Calculated properties

Crystal  Space group  System  Theory  Remark  Result
Sc6CN2  #12  V(Sc)^0 center, Wyckoff 4i, x = 0.17, y = 0, z = 0.57, scandium-rich growth  r²SCAN  -  formation energy before relaxation 3.69 eV; ΔM_tot 0.0 μ_B
zinc-blende CdTe  -  uniaxial strain ∥ [110]: -0.8%  MACE-MPA-0 (machine-learned potential)  -  lowest ω_opt(Γ) (< 0 if imaginary) 123.7 cm⁻¹
Pd2P3S  C2/c  wavelength: 630, thickness: 500, diameter: 5, bias: 0, gap: HSE06, bands: semilocal  HSE06, with r2SCAN's spin-orbit correction  -  calculated band gap energy Eg of the photodiode material 1.47 eV
V3Ru  Pm-3n  on the lattice of V3Co  GGA-PBEsol  -  room-temperature resistivity 23.5 μΩ cm
Ba4GaSbO8  #65  V(O)^0 center, 8o, (x, y, z) = (0.26, 0, 0.26), μ_O at the O-rich limit  r²SCAN  -  formation energy before relaxation 4.76 eV; ΔM_tot 0.0 μ_B
KSmSe2  R-3m  at 1.5 GPa  r²SCAN  -  lowest ω_opt(Γ) (< 0 if imaginary) 104.3 cm⁻¹
V3Se5  P-1  -  r2SCAN+rVV10  -  volumetric mass density 5.68 g/cm³; decomposition energy ΔEd (compound minus competing phases) 11 meV per atom; cohesive energy 4.49 eV per atom; DOS at the Fermi level 0.15 per eV per atom
K3(SeO4)F  #140  hole-type charge carriers  HSE06 with spin–orbit coupling  -  thermopower S with 1e+18 carriers/cm³ at 600 K 821 μV/K; thermopower S with 1e+19 carriers/cm³ at 600 K 622 μV/K; thermopower S with 1e+20 carriers/cm³ at 600 K 424 μV/K; thermopower S with 1e+21 carriers/cm³ at 600 K 225 μV/K
La3Ir2Si2  #63  -  r²SCAN  -  density of electronic states at εF 0.61 per eV per atom
C24H30Fe4O14  #2  -  r2SCAN+rVV10  -  energy above the ground-state hull 104 meV per atom; cohesive energy 4.93 eV per atom; volumetric mass density 1.98 g/cm³
AgCu5P  P4/mmm  neutral Cu-on-P antisite, 28-atom cell  r²SCAN  -  D(E) averaged from about 0.4 eV below to about 0.4 eV above EF 0.316 states/eV per atom
wurtzite GaN  P63mc  Sc on Ga's site next to a vacancy of Ga  HSE  Sc_Ga–v_Ga can rearrange into a lower defect  net magnetic moment of the defect with charge -1 2 μ_B; net magnetic moment of the defect with charge -2 1 μ_B; net magnetic moment of the defect with charge -3 0 μ_B